First-principles data

[r2SCAN meta-GGA] tetragonal Ta8Hg [I4/mmm], +2.4% [110] uniaxial strain, lateral dimensions fixed: theoretical E_gap = 0.0 eV
[r2SCAN+rVV10 with HSE06 band edges] rhombohedral IrF3(01-12) on top of tetragonal RbAlF4(001): valence band lineup (IrF3 measured from RbAlF4) = -0.24 eV, conduction band lineup (IrF3 measured from RbAlF4) = -6.67 eV
[r2SCAN meta-GGA] AgRu(SO4)2 [C2/m], 99Ru Mössbauer spectrum: chemical isomer shift of Ru relative to ruthenium metal = -0.73 mm/s, e²qQ for Ru = -1.20 mm/s, V_zz(Ru) = -15.5 ×10²¹ V/m², η of the EFG at Ru = 0.89
[r2SCAN meta-GGA] rhombohedral Ba3Pt7B2 [R-3m]: formation energy per atom = -0.8 eV per atom
[r2SCAN meta-GGA] EuCO2Cl [C2/m]: 5d-projected electron count per Eu site in the occupied bands = 0.9, europium 5d band centre (filled states only, valence band top at zero) = -5.91 eV, 4f-projected electron count per Eu site in the occupied bands = 6.8, europium 4f band centre (filled states only, valence band top at zero) = -0.15 eV, 2p-projected electron count per C site in the occupied bands = 1.5, carbon 2p band centre (filled states only, valence band top at zero) = -8.30 eV
[r2SCAN meta-GGA] perovskite CsCdF3: atomic volume = 18 Å³/atom
[r2SCAN+rVV10] hexagonal Yb3Si5(10-10)/rhombohedral Al2O3(0001) (remark: this method failed a lab check: work of separation): interfacial work of separation = 1.45 J/m2
[r2SCAN meta-GGA] AlTaO4 [I41/a] (remark: without LO-TO splitting): maximum zone-center phonon frequency (no LO-TO splitting) = 835 cm^-1
[r2SCAN meta-GGA] hexagonal ScHfTi [P-6m2]: 400–700 nm absorption cross section per volume of a sphere in water in the small-particle limit = 13 μm²/μm³, 700–1350 nm absorption cross section per volume of a sphere in water in the small-particle limit = 4.9 μm²/μm³
[r2SCAN meta-GGA] orthorhombic V5WMo6 [Immm] (remark: metallic, and in good metals electrons carry most of the heat): B/G ratio = 2.91, longitudinal speed of sound = 6.13 km/s, shear-wave speed c_s = 2.98 km/s, average sound velocity = 3.34 km/s, Debye temperature (Θ_D) = 408 K, amorphous limit of the lattice thermal conductivity = 1.1 W/m·K
[r2SCAN meta-GGA] triclinic ordered AgTe0.25S1.75 [P1], (001) in-plane biaxial strain of +2.4%: strain energy = 4.418 meV atom⁻¹, mean in-plane stress σ_∥ (positive = tensile) = 1.054 GPa
[r2SCAN+rVV10] cubic PtSn2(111)/rhombohedral Ca2AsI(0001): minimum interfacial distance = 3.68 Å, interface dipole = 0.146 eV
[r2SCAN meta-GGA] Ba2Ag(PO4)2 [C2/m], at 300 K: lattice thermal conductivity = 3.0 W/m·K, monoisotopic lattice thermal conductivity = 3.0 W/m·K, lattice thermal conductivity κ_L for 100 nm grains = 2.1 W/m·K, phonon thermal diffusivity D_ph = 1.7 mm²/s, heat capacity at constant volume (C_v) = 1.77 MJ/(m³ K), heat-capacity-weighted phonon–phonon linewidth in per cent of frequency = 2.4
[r2SCAN meta-GGA] K3AcNb2O8 [P-3m1]: energy above the hull (EAH) = 62 meV atom⁻¹, cohesion energy = 5.76 eV per atom, volumetric mass density = 3.99 g cm⁻³, formation energy per atom including spin-orbit coupling = -2.781 eV per atom
[r2SCAN+SOC] R-Nb2O5 [C2/m], electrons: 300 K Seebeck coefficient when doped to 1e+18 carriers per cubic centimeter = -469 μV K⁻¹, 300 K Seebeck coefficient when doped to 1e+19 carriers per cubic centimeter = -275 μV K⁻¹, 300 K Seebeck coefficient when doped to 1e+20 carriers per cubic centimeter = -109 μV K⁻¹, 300 K Seebeck coefficient when doped to 1e+21 carriers per cubic centimeter = -43 μV K⁻¹
[r2SCAN meta-GGA] orthorhombic La2(CN2)NCl [Cmmm], at 300 kelvin: median group velocity v_g of the heat carriers in the most thermally resistive direction = 1.8 km/s, median phonon lifetime (heat-carrying modes, minimum-κ direction) = 13 ps
[revTPSS] rhombohedral NaTlS2 [R-3m] (remark: doubtful: it includes the strain energy of another functional's geometry): formation energy per atom = -0.6 eV per atom
[GGA-PBEsol] rhombohedral ordered Ge0.5Si0.5C [R3m]: Hill-averaged shear modulus G_H = 167.4 GPa, isotropic Young's modulus in the Voigt–Reuss–Hill (VRH) scheme = 394.1 GPa, C11 = 458.2 GPa, C12 = 92.98 GPa, C13 = 58.84 GPa
[r2SCAN meta-GGA] MgCoRh2N [P4/mmm]: bare Drude plasma energy = 3.08 eV, first (lowest) plasmon energy = 13.51 eV, −ε_1/ε_2 at 633 nm = 0.47, absorptance averaged over the solar spectrum in the opaque limit = 40 %, visible light transmission (VLT) through a 10 nm film = 30 %, average interband ε₂ between 800 and 2500 nm = 41
[r2SCAN+rVV10] P63/mmc Re(0001) on Fm-3m HfO2(111) (remark: this method failed a lab check: work of separation): interfacial work of separation = 1.39 J/m2
[r2SCAN+rVV10] monoclinic AgPt2SeS2 [C2/m]: volumetric mass density = 9.35 g cm⁻³, energy above the convex hull of competing phases = 12 meV atom⁻¹, cohesion energy = 4.43 eV per atom
[r2SCAN+SOC] orthorhombic NiIrVS4 [Imma]: magnetocrystalline anisotropy energy per unit volume = 1.83 MJ/m³, magnetocrystalline energy = 0.67 meV per magnetic atom
[DD-RSH-CAM] tetragonal AgMg2InS4 [I-42m], Al_Mg center (remark: further charges may be stable): (1+/0) CTL above the VBM = 3.55 eV, (1+/0) CTL below the CBM = 0.06 eV
[r2SCAN with HSE06 band edges] Pt3Si on amorphous HfO2 (remark: a learned potential made the glass; doubtful): p-SBH = 3.044 eV